Calculated properties

Calculations on Ca7Bi3O2 (Cmmm) with r2SCAN+rVV10 yield a barrier to sliding of 29.73 meV/Å² and a barrier to sliding, at the harder gap if there are two of 29.73 meV/Å².